non-crystalline Si0.85Ta0.15O1.359N0.477 was studied in r²SCAN (remark: a learned potential made the glass), where its computed electronic gap counting tail states equals 2.315 eV.
Within HSE, amorphous Si85Sc15 oxide (remark: a learned potential made the glass) is found to have a computed electronic gap counting tail states of 5.877 eV.